Computed values

formula & space group & method & resistivity times mean free path along worst axis [×10⁻¹⁶ Ω m²] & spin polarisation of current [%] \\
\hline
Ni$_3$Rh & No. 12 & r2SCAN & 8.22 & 19 \\